{"compound": "Mg2Hg3S4Se", "space_group": "R3m, rhombohedral", "method": "optB86b-vdW", "unit-cell volume (hexagonal axes) [Å³]": 766.1, "number of atoms in the cell": 30, "volume per atom [Å³]": 25.54}
{"compound": "GeSiO4", "space_group": "Fdd2, orthorhombic", "method": "vdW-DF-cx", "cell volume V [Å³]": 727.1, "number of atoms in the cell": 48}
{"compound": "AsTaO4", "space_group": "Pmn21", "method": "GGA-PBEsol", "unit cell volume [Å³]": 152.5, "number of formula units Z": 2, "volume per atom [Å³]": 12.71}
{"compound": "Hf2ZrSSe5", "space_group": "Cm, monoclinic", "method": "rev-vdW-DF2", "cell volume (Z = 2) [Å³]": 446.1}
{"compound": "Bi7SbSe12", "space_group": "Pm", "method": "r²SCAN+D3(BJ)", "unit cell volume (20 atoms) [Å³]": 566.1}
{"compound": "ScAsS", "space_group": "P-3m1, trigonal", "method": "r²SCAN", "cell volume V [Å³]": 136.0, "number of atoms in the cell": 6}
{"compound": "Li2MnSiO4", "space_group": "Pmn21", "method": "r²SCAN+U", "unit cell volume [Å³]": 167.5, "number of atoms in the cell": 16, "volume per atom [Å³]": 10.47}
{"compound": "Ge3Te4", "space_group": "C2/m, monoclinic", "method": "PET-OMat-S (machine-learned potential)", "unit cell volume [Å³]": 405.0, "number of formula units Z": 2}
{"compound": "Sr2TaSnO6", "space_group": "P4/mmm, tetragonal", "method": "GGA-PBEsol", "conventional cell volume [Å³]": 135.0, "number of formula units Z": 1, "volume per atom [Å³]": 13.50}
{"compound": "BaPt4Se6", "space_group": "C2/m, monoclinic", "method": "r²SCAN", "unit cell volume [Å³]": 545.2, "number of formula units Z": 2}
{"compound": "Hf2TiS6", "space_group": "P-31m, trigonal", "method": "r²SCAN+rVV10", "unit cell volume (Z = 1) [Å³]": 191.5}
{"compound": "GeSnSTe", "space_group": "P4/mmm, tetragonal", "method": "MACE-MPA-0 (machine-learned potential)", "unit-cell volume [Å³]": 105.4, "number of formula units Z": 1, "volume per atom [Å³]": 26.36}